First-principles data

O₃Sr in Aea2 by DFT-r2SCAN (remark: signs depend on the cell's orientation) -> ionic contribution to the electro-optic coefficient r33 0.99 pm/V, ionic contribution to the electro-optic coefficient r51 -2.37 pm/V, ionic contribution to the electro-optic coefficient r42 -0.75 pm/V, ionic contribution to the electro-optic coefficient r23 -0.50 pm/V, ionic contribution to the electro-optic coefficient r13 -0.58 pm/V
AlInSe₄Zn in I-4 by r²SCAN and r²SCAN+rVV10 (remark: signs depend on the cell's orientation) -> ionic contribution to the electro-optic coefficient r41 0.87 pm/V, ionic contribution to the electro-optic coefficient r63 0.30 pm/V, ionic contribution to the electro-optic coefficient r13 0.15 pm/V, ionic contribution to the electro-optic coefficient r51 0.16 pm/V
GeSe₄Zn₂ in I-4 by DFT-r2SCAN (remark: signs depend on the cell's orientation) -> ionic contribution to the electro-optic coefficient r63 -0.11 pm/V, ionic contribution to the electro-optic coefficient r41 0.13 pm/V, ionic contribution to the electro-optic coefficient r51 0.43 pm/V, ionic contribution to the electro-optic coefficient r13 -0.03 pm/V
BaZn2(BO3)2 in P212121 by DFT-r2SCAN (remark: signs depend on the cell's orientation) -> ionic contribution to the electro-optic coefficient r41 1.87 pm/V, ionic contribution to the electro-optic coefficient r63 0.32 pm/V, ionic contribution to the electro-optic coefficient r52 0.07 pm/V
CGa₃N₃Si in Pm by DFT-r2SCAN (remark: signs depend on the cell's orientation) -> ionic contribution to the electro-optic coefficient r23 -0.05 pm/V, ionic contribution to the electro-optic coefficient r42 0.07 pm/V, ionic contribution to the electro-optic coefficient r62 -0.28 pm/V, ionic contribution to the electro-optic coefficient r11 0.84 pm/V, ionic contribution to the electro-optic coefficient r53 -0.29 pm/V, ionic contribution to the electro-optic coefficient r21 -0.44 pm/V
Ag2InBSe4 in I-4 by DFT-r2SCAN (remark: signs depend on the cell's orientation) -> ionic contribution to the electro-optic coefficient r51 0.38 pm/V, ionic contribution to the electro-optic coefficient r41 1.46 pm/V, ionic contribution to the electro-optic coefficient r13 -0.02 pm/V, ionic contribution to the electro-optic coefficient r63 0.46 pm/V
HgMgTe₂ in I-42d by r²SCAN and r²SCAN+rVV10 (remark: signs depend on the cell's orientation) -> ionic contribution to the electro-optic coefficient r63 -5.89 pm/V, ionic contribution to the electro-optic coefficient r41 -2.65 pm/V
Lu3Y5O12 in P1 by DFT-r2SCAN (remark: signs depend on the cell's orientation) -> ionic contribution to the electro-optic coefficient r32 0.13 pm/V, ionic contribution to the electro-optic coefficient r11 -0.07 pm/V, ionic contribution to the electro-optic coefficient r43 0.05 pm/V, ionic contribution to the electro-optic coefficient r13 -0.07 pm/V, ionic contribution to the electro-optic coefficient r31 0.06 pm/V, ionic contribution to the electro-optic coefficient r62 0.03 pm/V
wurtzite BeS in P63mc by DFT-r2SCAN (remark: signs depend on the cell's orientation) -> ionic contribution to the electro-optic coefficient r33 1.06 pm/V, ionic contribution to the electro-optic coefficient r13 -0.40 pm/V, ionic contribution to the electro-optic coefficient r51 -0.33 pm/V
CsGeS₄Sm in P2₁2₁2₁ by r²SCAN and r²SCAN+rVV10 (remark: signs depend on the cell's orientation) -> ionic contribution to the electro-optic coefficient r52 -0.59 pm/V, ionic contribution to the electro-optic coefficient r41 -0.14 pm/V, ionic contribution to the electro-optic coefficient r63 -0.15 pm/V
LaNb3O9 in C2 by DFT-r2SCAN (remark: signs depend on the cell's orientation) -> ionic contribution to the electro-optic coefficient r61 56.3 pm/V, ionic contribution to the electro-optic coefficient r22 39.6 pm/V, ionic contribution to the electro-optic coefficient r43 25.2 pm/V, ionic contribution to the electro-optic coefficient r32 18.3 pm/V, ionic contribution to the electro-optic coefficient r12 10.7 pm/V, ionic contribution to the electro-optic coefficient r63 -10.9 pm/V
Pb2ZrTiO6 in P4mm by DFT-r2SCAN (remark: signs depend on the cell's orientation) -> ionic contribution to the electro-optic coefficient r51 26.5 pm/V, ionic contribution to the electro-optic coefficient r13 5.76 pm/V, ionic contribution to the electro-optic coefficient r33 3.97 pm/V
P₂S₆Zr in Fdd2 by r²SCAN and r²SCAN+rVV10 (remark: signs depend on the cell's orientation) -> ionic contribution to the electro-optic coefficient r23 2.48 pm/V, ionic contribution to the electro-optic coefficient r33 -3.43 pm/V, ionic contribution to the electro-optic coefficient r42 2.15 pm/V, ionic contribution to the electro-optic coefficient r13 1.98 pm/V, ionic contribution to the electro-optic coefficient r51 0.59 pm/V
MgCdTe2 in Pm by r²SCAN and r²SCAN+rVV10 (remark: signs depend on the cell's orientation) -> ionic contribution to the electro-optic coefficient r33 -0.75 pm/V, ionic contribution to the electro-optic coefficient r62 -0.32 pm/V, ionic contribution to the electro-optic coefficient r21 -0.34 pm/V, ionic contribution to the electro-optic coefficient r42 0.23 pm/V, ionic contribution to the electro-optic coefficient r23 0.20 pm/V, ionic contribution to the electro-optic coefficient r11 0.07 pm/V
AsGeInS in P3m1 by r²SCAN and r²SCAN+rVV10 (remark: signs depend on the cell's orientation) -> ionic contribution to the electro-optic coefficient r33 -2.02 pm/V, ionic contribution to the electro-optic coefficient r51 0.02 pm/V, ionic contribution to the electro-optic coefficient r13 -0.39 pm/V, ionic contribution to the electro-optic coefficient r22 0.33 pm/V
O₃ScY in P6₃cm by DFT-r2SCAN (remark: signs depend on the cell's orientation) -> ionic contribution to the electro-optic coefficient r33 -1.47 pm/V, ionic contribution to the electro-optic coefficient r13 0.46 pm/V, ionic contribution to the electro-optic coefficient r51 0.35 pm/V
LiPN2 in I-42d by DFT-r2SCAN (remark: signs depend on the cell's orientation) -> ionic contribution to the electro-optic coefficient r41 -0.04 pm/V, ionic contribution to the electro-optic coefficient r63 0.63 pm/V
S₆TiZr in Pm by r²SCAN and r²SCAN+rVV10 (remark: signs depend on the cell's orientation) -> ionic contribution to the electro-optic coefficient r42 -1.43 pm/V, ionic contribution to the electro-optic coefficient r33 0.49 pm/V, ionic contribution to the electro-optic coefficient r51 -0.32 pm/V, ionic contribution to the electro-optic coefficient r13 -0.13 pm/V, ionic contribution to the electro-optic coefficient r23 0.06 pm/V, ionic contribution to the electro-optic coefficient r62 -0.41 pm/V
Al3AsSe3 in Cm by r²SCAN and r²SCAN+rVV10 (remark: signs depend on the cell's orientation) -> ionic contribution to the electro-optic coefficient r42 0.39 pm/V, ionic contribution to the electro-optic coefficient r11 0.55 pm/V, ionic contribution to the electro-optic coefficient r23 -0.21 pm/V, ionic contribution to the electro-optic coefficient r31 0.03 pm/V, ionic contribution to the electro-optic coefficient r53 -0.10 pm/V, ionic contribution to the electro-optic coefficient r51 0.07 pm/V
F₂O₂Se₂ in C2 by r²SCAN and r²SCAN+rVV10 (remark: signs depend on the cell's orientation) -> ionic contribution to the electro-optic coefficient r12 15.6 pm/V, ionic contribution to the electro-optic coefficient r22 11.2 pm/V, ionic contribution to the electro-optic coefficient r61 5.91 pm/V, ionic contribution to the electro-optic coefficient r32 -5.46 pm/V, ionic contribution to the electro-optic coefficient r52 -3.57 pm/V, ionic contribution to the electro-optic coefficient r63 -3.07 pm/V
GePtS in Pca2₁ by DFT-r2SCAN (remark: signs depend on the cell's orientation) -> ionic contribution to the electro-optic coefficient r33 -0.38 pm/V, ionic contribution to the electro-optic coefficient r51 -0.04 pm/V, ionic contribution to the electro-optic coefficient r42 -0.02 pm/V, ionic contribution to the electro-optic coefficient r13 0.18 pm/V, ionic contribution to the electro-optic coefficient r23 0.38 pm/V
half-Heusler LiPZn by DFT-r2SCAN (remark: signs depend on the cell's orientation) -> ionic contribution to the electro-optic coefficient r41 1.21 pm/V
HgZn2S3 in Fdd2 by DFT-r2SCAN (remark: signs depend on the cell's orientation) -> ionic contribution to the electro-optic coefficient r13 3.36 pm/V, ionic contribution to the electro-optic coefficient r23 -3.08 pm/V, ionic contribution to the electro-optic coefficient r51 2.06 pm/V, ionic contribution to the electro-optic coefficient r42 -1.95 pm/V, ionic contribution to the electro-optic coefficient r33 -0.12 pm/V